Compound; Symmetry; Case; Theory; Phonon-limited resistivity at 300 K in r2SCAN, with any correction for spin-orbit coupling [μΩ cm]; Mean free path of electrons at 300 K in r2SCAN, with any correction for spin-orbit coupling [nm]
Pd₄S (tetrapalladium sulfide); P4̄2₁c, #114; spin-orbit: if heavy; phonons alone in r²SCAN, at 300 K; 60.68; 3.7